First-principles data

Formula & Space group & Functional & Result \\
\hline
CsK2Au3Bi2 & R-3m & PBE & volume of the conventional unit cell (hexagonal axes) 832.6 Å³; number of atoms in the cell 24 \\
ordered ZnTe$_{0.75}$S$_{0.25}$ & P$\bar{4}$3m, #215 & PBEsol & cell volume 204.7 Å³; number of atoms in the cell 8 \\
K3Cu3Th2S7 & Cmcm & vdW-DF-cx & conventional cell volume (60 atoms) 1378 Å³ \\
W$_{2}$Mn$_{3}$Si & P6$_{3}$/mmc, #194 & r2SCAN & volume of the unit cell 152.3 Å³; number of atoms in the cell 12 \\
LaPSe & Pnma, #62 & PBEsol & conventional cell volume 574.1 Å³; number of atoms in the cell 24 \\
Ga4SiSe7 & Pc & r²SCAN+rVV10 & unit cell volume (Z = 2) 622.6 Å³; volume per atom 25.94 Å³ \\
MoPt$_{3}$Si$_{5}$ & P3m1, #156 & PET-OMat-S (machine-learned potential) & unit-cell volume (Z = 1) 149.4 Å³ \\
GeGa2Te4 & R3m & rev-vdW-DF2 & cell volume (hexagonal axes) 569.1 Å³; number of atoms in the cell 21 \\